Computed values

ZrMnSi [P-62m] (double counting: fixed, bands: pbesol, kelvin: 600) was studied in PBEsol+DMFT at 600 K with a fixed double counting, paramagnetic, where its paramagnetic DMFT band gap equals 0.0 eV, its maximum single-axis long-lived local moment of the paramagnetic phase from DMFT equals 2.17 μ_B and its maximum DMFT instantaneous local moment √⟨m_z²⟩ equals 2.81 μ_B. Within r²SCAN+rVV10, amorphous Si83Mg17 oxynitride with 67% N (remark: a learned potential made the glass) is found to have an average Mg Born effective charge Z* of 2.12 e, an average N Born effective charge Z* of -2.33 e, an average O Born effective charge Z* of -1.94 e and an average Si Born effective charge Z* of 3.21 e. The (001) surface of BaY2ZnO5 [Pnma] (ending in BaO over Y, from the bulk band edges) was studied in DFT-HSE06, where its surface ionization energy equals 4.6 eV. Sc2Br2Cl [No. 12] was studied in DFT-HSE06, where its calculated minimum vertical gap between the valence and conduction bands equals 1.31 eV and its calculated band gap with SOC equals 1.16 eV.